Calculated properties

Formula	Space group	Functional	Result
O12Ti2V9	C2	r2SCAN+U	cell volume (Z = 2) 478.4 Å³
alpha-C2Th	-	r2SCAN	cell volume 188.2 Å³; number of atoms in the cell 12; volume per atom 15.68 Å³
Cs2AcLaS4	P2/m	TM	cell volume (8 atoms) 265.8 Å³
Co3Ni12Pt	P4/mmm	r2SCAN	cell volume 175.4 Å³; number of formula units Z 1
MoS2Se2W	Pmma	HSE06+D3	cell volume 213.7 Å³; number of formula units Z 2; volume per atom 17.81 Å³
CsErTe3Zn	Cmcm	HSEsol	cell volume 837.4 Å³; number of formula units Z 4; volume per atom 34.89 Å³
BaSe2Te	P-421m	r2SCAN	cell volume 243.2 Å³; number of atoms in the cell 8
NbNiRuSi2	I-4m2	PET-OMAD-S (machine-learned potential)	cell volume (10 atoms) 136.5 Å³; volume per atom 13.65 Å³
Ir4Nb5Pd	P4/mmm	PET-MAD-S 1.6 (machine-learned potential)	cell volume 160.4 Å³; number of formula units Z 1; volume per atom 16.04 Å³
B7Ni2P11	Imm2	PBE	cell volume 498.0 Å³; number of atoms in the cell 40
AuMgPb8	C222	r2SCAN+rVV10	cell volume 580.2 Å³; number of atoms in the cell 20
LiCaPtBi	F-43m	r2SCAN	cell volume 325.9 Å³; number of formula units Z 4
Ga3In8	C2/m	r2SCAN	cell volume 553.7 Å³; number of atoms in the cell 22
cubic CuS4Ti2	-	PBEsol	cell volume 962.7 Å³; number of atoms in the cell 56; volume per atom 17.19 Å³
F12H24N6O12S3Sb4	P3	PBE+D3	cell volume 1922 Å³; number of atoms in the cell 183
Al2PSb	R3m	r2SCAN	cell volume (hexagonal axes, 24 atoms) 594.3 Å³